DFT results

PET-OMat-S (machine-learned potential) predicts that TiWMoC<sub>2</sub> (R3m, rhombohedral) has a cell volume (hexagonal axes, 15 atoms) of 177.5 Å³.
HSE06+D3(BJ) gives ZrTe3 (P21/m) a unit cell volume (8 atoms) of 216.3 Å³.
r2SCAN meta-GGA gives ZnSnSbP (Cc, monoclinic) a cell volume V (16 atoms) of 426.9 Å³.
mBEEF gives AgCuGa<sub>2</sub>O<sub>4</sub> (P-6m2, hexagonal) a volume of the unit cell of 92.70 Å³, a number of atoms in the cell of 8 and a volume per atom of 11.59 Å³.
r²SCAN+U gives Fe<sub>2</sub>O<sub>3</sub> (Cc, monoclinic) a cell volume (40 atoms) of 428.0 Å³.
r2SCAN meta-GGA predicts that Hf<sub>2</sub>Ga<sub>3</sub> (P4/m, tetragonal) has a conventional cell volume (10 atoms) of 176.8 Å³.
DFT-LDA predicts that NaMoCl<sub>6</sub> (R-3, rhombohedral) has a unit cell volume (hexagonal axes, Z = 3) of 536.9 Å³.
DFT (PBE) predicts that CdMn<sub>2</sub>SnO<sub>6</sub> (R3, rhombohedral) has a unit cell volume (hexagonal axes, 30 atoms) of 355.3 Å³ and a volume per atom of 11.84 Å³.